Computed values

Compound  Symmetry  Case  Functional  Remark  Result
Nb2Co2Pd  P4/mbm, no. 127  -  r²SCAN  -  magnetic moment 0.00 μB per atom
ordered Mg0.5Cd0.5CoF4  Cmmm, no. 65  -  r2SCAN+U shifted to the HSE06 gap  -  refractive index at 589 nm (along a) 1.51; refractive index at 589 nm (along b) 1.51; refractive index at 589 nm (along c) 1.54
InTi2AlSb4  R3m  -  r2SCAN+rVV10  -  magnetic moment 0.27 μB per atom
Ba2AlSb2  Ibam, no. 72  -  r2SCAN+rVV10  -  elastic constant (C11) 69.4 GPa; elastic constant (C12) 22.0 GPa; elastic constant (C13) 16.7 GPa; elastic constant (C22) 74.7 GPa; elastic constant (C23) 9.8 GPa; elastic constant (C33) 70.4 GPa
Rb3Sc(OH)6  R-3c, no. 167  p-type transport  HSE06 + spin-orbit coupling  The holes are so heavy that they may hop rather than move in bands, which the calculation assumes  Seebeck coefficient at 600 K (doping 1e+18 per cm³) 843 μV/K; Seebeck coefficient at 600 K (doping 1e+19 per cm³) 644 μV/K; Seebeck coefficient at 600 K (doping 1e+20 per cm³) 446 μV/K; Seebeck coefficient at 600 K (doping 1e+21 per cm³) 248 μV/K
HfV2Mo  Immm, no. 71  -  r²SCAN  -  bulk modulus 127 GPa
Bi2Te2Se/molybdenum disulfide vdW heterojunction  -  -  r2SCAN+rVV10  -  binding energy 15.53 meV/Å²; spacing 3.511 Å; interface dipole -0.075 eV
zircon-type HfSiO4  -  F–Al defect pair (F_O–Al_Si)  PBE0  -  binding energy (positive if they attract) (Al_Si(0) + F_O(+1) → Al_Si–F_O(+1)) 0.68 eV; binding energy (positive if they attract) (Al_Si(-1) + F_O(+1) → Al_Si–F_O(0)) 1.13 eV